Q: What does DFT (r2SCAN) give for ZrHf2GeO8 [I-42m, #121]?
A: The volume of the unit cell is 261.1 Å³, the number of formula units Z is 2 and the volume per atom is 10.88 Å³.

Q: What does DFT-PBEsol give for delta′-NbN [P63/mmc]?
A: The volume of the unit cell (4 atoms) is 41.77 Å³.

Task: estimate the r2SCAN+rVV10 result for SiTeS [P21/c, #14].
Answer: volume of the unit cell 349.6 Å³ and number of formula units Z 4

Q: What does optB88-vdW give for D022 Al3Ta?
A: The volume of the unit cell is 129.0 Å³ and the number of atoms in the cell is 8.